Simulation summary

When tausonite (TiSrO3) is calculated with PBE, the conventional cell volume is 61.25 Å³ and the number of atoms in the cell is 5. We ran HISS+SOC on HfWTi2Si4 [Pm] and found that its cell volume V (8 atoms) is 117.6 Å³. When BiSnCdAgSr2 [P3m1, #156] is calculated with r²SCAN+rVV10, the unit-cell volume is 172.4 Å³ and the number of formula units Z is 1. When α-MoO3 [Pnma] is calculated with rev-vdW-DF2, the volume of the conventional unit cell is 204.3 Å³, the number of atoms in the cell is 16 and the volume per atom is 12.77 Å³. When Ti [P6/mmm] is calculated with AM05, the unit cell volume (3 atoms) is 49.45 Å³. When Co4Eu2Si3Ge [P4mm, #99] is calculated with PBE+U, the unit-cell volume is 162.7 Å³ and the number of formula units Z is 1. We ran PBE on MnDyC4 [Pbam, #55] and found that its conventional cell volume is 221.3 Å³ and its number of formula units Z is 4. We ran PET-OMAD-S (machine-learned potential) on AgCuCaBa [Amm2, #38] and found that its unit cell volume (Z = 2) is 226.3 Å³. When MgCaSrBaSi2O8 [P3m1, #156] is calculated with rigid-ion Morse (force field), the unit-cell volume is 184.2 Å³ and the number of formula units Z is 1. When kotulskite (PdTe) is calculated with HISS, the conventional cell volume (4 atoms) is 84.91 Å³. When MgYPt2 [P4/mmm] is calculated with PBEsol, the unit cell volume is 72.58 Å³, the number of atoms in the cell is 4 and the volume per atom is 18.15 Å³. When Zn5Ni5Y2 [Pmmm, #47] is calculated with r²SCAN, the cell volume V (Z = 1) is 176.4 Å³.